Simulation summary

LaCu<sub>2</sub>Ge<sub>2</sub>(101) surface (space group I4/mmm), terminated by a half-occupied layer of La, with Cu beneath by DFT-r2SCAN → mean tensile surface stress (τ<sub>11</sub> + τ<sub>22</sub>)/2 1.0 N/m
Y<sub>6</sub>VO<sub>12</sub>(21-34) surface (space group R-3), Y<sub>6</sub>VO<sub>12</sub>-terminated, with Y<sub>6</sub>VO<sub>12</sub> beneath by DFT-r2SCAN → mean tensile surface stress (τ<sub>11</sub> + τ<sub>22</sub>)/2 0.3 N/m
BaGa<sub>4</sub>(001) surface (space group I4/mmm), terminated by a half-occupied layer of Ba, with Ga beneath by DFT-r2SCAN → mean tensile surface stress (τ<sub>11</sub> + τ<sub>22</sub>)/2 1.2 N/m
ZrSe<sub>5</sub>(021) surface (space group Cmcm), terminated by a half-occupied layer of Se, with Se beneath by r2SCAN+rVV10 → mean tensile surface stress (τ<sub>11</sub> + τ<sub>22</sub>)/2 0.3 N/m
VFe<sub>4</sub>AlSi<sub>2</sub>(11-20) surface (space group R-3m), VFe<sub>4</sub>AlSi<sub>2</sub>-terminated, with VFe<sub>4</sub>AlSi<sub>2</sub> beneath by DFT-r2SCAN → mean tensile surface stress (τ<sub>11</sub> + τ<sub>22</sub>)/2 3.6 N/m
CaPdSi(001) surface (space group P2<sub>1</sub>/c), Si-terminated, with Ca beneath by DFT-r2SCAN → mean tensile surface stress (τ<sub>11</sub> + τ<sub>22</sub>)/2 1.5 N/m
In<sub>3</sub>AlSb<sub>4</sub>(100) surface (space group P-43m), terminated by a half-occupied layer of In, with 2 Sb beneath by r2SCAN+rVV10 → mean tensile surface stress (τ<sub>11</sub> + τ<sub>22</sub>)/2 0.5 N/m
Heusler Rh<sub>2</sub>MnSn(110) surface (space group Fm-3m), Rh<sub>2</sub>MnSn-terminated, with Rh<sub>2</sub>MnSn beneath by DFT-r2SCAN → mean tensile surface stress (τ<sub>11</sub> + τ<sub>22</sub>)/2 3.1 N/m
MoN(10-11) surface (space group P6<sub>3</sub>/mmc), terminated by a half-occupied layer of Mo, with Mo and N beneath by DFT-r2SCAN → mean tensile surface stress (τ<sub>11</sub> + τ<sub>22</sub>)/2 4.7 N/m
Ba<sub>3</sub>In<sub>4</sub>Sn<sub>4</sub>(121) surface (space group Immm), In-terminated, with Sn beneath by DFT-r2SCAN → mean tensile surface stress (τ<sub>11</sub> + τ<sub>22</sub>)/2 1.0 N/m
TiN(110) surface, terminated by a half-occupied layer of TiN, with TiN beneath by DFT-r2SCAN → mean tensile surface stress (τ<sub>11</sub> + τ<sub>22</sub>)/2 2.3 N/m